CuScSeS [#12] by DFT-r2SCAN -> Cu rms displacement from equilibrium along a, ⟨u_a²⟩^(1/2), at 298 K 0.104 Å, square root of the b-axis mean-square displacement of Cu at 298 K 0.108 Å, √⟨u_c²⟩ of Cu at 298 K 0.129 Å, Sc rms displacement from equilibrium along a, ⟨u_a²⟩^(1/2), at 298 K 0.092 Å, square root of the b-axis mean-square displacement of Sc at 298 K 0.084 Å, √⟨u_c²⟩ of Sc at 298 K 0.090 Å
eitelite Na₂Mg(CO₃)₂ by DFT-r2SCAN -> √⟨u_c²⟩ of O at 298 K 0.118 Å, 298 K rms displacement ⟨u_⊥c²⟩^(1/2) of oxygen atoms 0.098 Å
K₂NaRuF₆ (potassium sodium ruthenium fluoride) [#14] by DFT-r2SCAN -> Ru rms displacement from equilibrium along a, ⟨u_a²⟩^(1/2), at 298 K 0.086 Å, square root of the b-axis mean-square displacement of Ru at 298 K 0.086 Å, √⟨u_c²⟩ of Ru at 298 K 0.085 Å, F rms displacement from equilibrium along a, ⟨u_a²⟩^(1/2), at 298 K 0.153 Å, square root of the b-axis mean-square displacement of F at 298 K 0.154 Å, √⟨u_c²⟩ of F at 298 K 0.153 Å
AgRh(PO4)2 [P-1] by DFT-r2SCAN -> P rms displacement from equilibrium along a, ⟨u_a²⟩^(1/2), at 298 K 0.066 Å, square root of the b-axis mean-square displacement of P at 298 K 0.067 Å, √⟨u_c²⟩ of P at 298 K 0.076 Å, O rms displacement from equilibrium along a, ⟨u_a²⟩^(1/2), at 298 K 0.094 Å, square root of the b-axis mean-square displacement of O at 298 K 0.095 Å, √⟨u_c²⟩ of O at 298 K 0.092 Å
Sr₃CuFe₂O₈ (strontium copper iron oxide) [#25] by r2SCAN+U -> Fe rms displacement from equilibrium along a, ⟨u_a²⟩^(1/2), at 298 K 0.057 Å, square root of the b-axis mean-square displacement of Fe at 298 K 0.068 Å, √⟨u_c²⟩ of Fe at 298 K 0.057 Å, O rms displacement from equilibrium along a, ⟨u_a²⟩^(1/2), at 298 K 0.089 Å, square root of the b-axis mean-square displacement of O at 298 K 0.094 Å, √⟨u_c²⟩ of O at 298 K 0.114 Å
CoPdF6 [R-3] by r2SCAN+U -> √⟨u_c²⟩ of Co at 298 K 0.081 Å, 298 K rms displacement ⟨u_⊥c²⟩^(1/2) of cobalt atoms 0.081 Å, √⟨u_c²⟩ of Pd at 298 K 0.071 Å, 298 K rms displacement ⟨u_⊥c²⟩^(1/2) of palladium atoms 0.074 Å, √⟨u_c²⟩ of F at 298 K 0.110 Å, 298 K rms displacement ⟨u_⊥c²⟩^(1/2) of fluorine atoms 0.104 Å
AgCuCdSiS₄ [#82] by DFT-r2SCAN -> √⟨u_c²⟩ of Si at 298 K 0.093 Å, 298 K rms displacement ⟨u_⊥c²⟩^(1/2) of silicon atoms 0.091 Å, √⟨u_c²⟩ of S at 298 K 0.109 Å, 298 K rms displacement ⟨u_⊥c²⟩^(1/2) of sulfur atoms 0.107 Å
double perovskite Ca₂NiWO₆ by r2SCAN+U -> Ca rms displacement from equilibrium along a, ⟨u_a²⟩^(1/2), at 298 K 0.083 Å, square root of the b-axis mean-square displacement of Ca at 298 K 0.081 Å, √⟨u_c²⟩ of Ca at 298 K 0.085 Å, Ni rms displacement from equilibrium along a, ⟨u_a²⟩^(1/2), at 298 K 0.066 Å, square root of the b-axis mean-square displacement of Ni at 298 K 0.065 Å, √⟨u_c²⟩ of Ni at 298 K 0.063 Å
Cu3TaTeSe2S [Cm] by DFT-r2SCAN -> S rms displacement from equilibrium along a, ⟨u_a²⟩^(1/2), at 298 K 0.095 Å, square root of the b-axis mean-square displacement of S at 298 K 0.104 Å, √⟨u_c²⟩ of S at 298 K 0.100 Å
Y₂ZnS₄ (yttrium zinc sulfide) [#62] by DFT-r2SCAN -> Y rms displacement from equilibrium along a, ⟨u_a²⟩^(1/2), at 298 K 0.096 Å, square root of the b-axis mean-square displacement of Y at 298 K 0.092 Å, √⟨u_c²⟩ of Y at 298 K 0.099 Å, Zn rms displacement from equilibrium along a, ⟨u_a²⟩^(1/2), at 298 K 0.123 Å, square root of the b-axis mean-square displacement of Zn at 298 K 0.122 Å, √⟨u_c²⟩ of Zn at 298 K 0.088 Å
Hf7TiO16 [P-1] by DFT-r2SCAN -> Hf rms displacement from equilibrium along a, ⟨u_a²⟩^(1/2), at 298 K 0.052 Å, square root of the b-axis mean-square displacement of Hf at 298 K 0.053 Å, √⟨u_c²⟩ of Hf at 298 K 0.053 Å, Ti rms displacement from equilibrium along a, ⟨u_a²⟩^(1/2), at 298 K 0.061 Å, square root of the b-axis mean-square displacement of Ti at 298 K 0.068 Å, √⟨u_c²⟩ of Ti at 298 K 0.062 Å
Y₂FeSbO₇ [#74] by r2SCAN+U -> Sb rms displacement from equilibrium along a, ⟨u_a²⟩^(1/2), at 298 K 0.049 Å, square root of the b-axis mean-square displacement of Sb at 298 K 0.049 Å, √⟨u_c²⟩ of Sb at 298 K 0.050 Å, O rms displacement from equilibrium along a, ⟨u_a²⟩^(1/2), at 298 K 0.074 Å, square root of the b-axis mean-square displacement of O at 298 K 0.075 Å, √⟨u_c²⟩ of O at 298 K 0.075 Å